Compound, Space group, System, Functional, Result
AuAgBiSe₃, #11, -, PBEsol, a-axis length 7.954 angstrom; b lattice parameter 4.096 angstrom; unit-cell parameter c 8.892 angstrom; crystallographic density Dx 8.711 g/cm3; average nearest-neighbour interatomic distance 2.630 angstrom; angle between the a and c axes of the conventional cell 98.90 °
Hf₄SSe₃Te₄, #6, "point defect Lu(Hf) (site 3 of 4), 1 in 8", r2SCAN+D3(BJ), a-axis length 6.709 angstrom; b lattice parameter 3.838 angstrom; unit-cell parameter c 13.13 angstrom; ⟨d⟩ from the doped site to its 6 NNs 2.821 angstrom; relative change in mean atomic volume 0.518 %
Cu₂Ga₂SSe₃, #5, -, PBEsol, a-axis length 12.20 angstrom; b lattice parameter 5.502 angstrom; unit-cell parameter c 5.488 angstrom; crystallographic density Dx 5.392 g/cm3; average nearest-neighbour interatomic distance 2.317 angstrom; angle between the a and c axes of the conventional cell 116.4 °
Sr₂Ni₄Ga₃Sn, #21, "point defect Pb(Ga) (4-fold site), 1 in 9", PBEsol, a-axis length 6.089 angstrom; b lattice parameter 6.141 angstrom; unit-cell parameter c 9.788 angstrom; ⟨d⟩ from the doped site to its 4 NNs 2.672 angstrom; relative change in mean atomic volume 2.030 %